Computed values

At the r2SCANh level, α-strontium metatantalate shows a magnetic moment of 0.00 μB per formula unit.